[r2SCAN meta-GGA] As2BaCu6 [P4/mmm]: formation energy = -0.33 eV/atom
[r2SCAN meta-GGA] AuBaO2 [C2/m], at T = 300 K: frequency below which phonons contribute 50% of κL = 50 1/cm, frequency below which phonons contribute 90% of κL = 158 1/cm